DFT results

DFT-r2SCAN predicts that NaRu(CO3)2 in R-3 has a m_h (∥ ab) of 17 m_e. DFT-r2SCAN gives potassium tricyanomethanide (KC4N3) in P-1 an effective hole mass parallel to a of 7.2 m_e and a hole effective mass at 14° from the b axis of 29 m_e.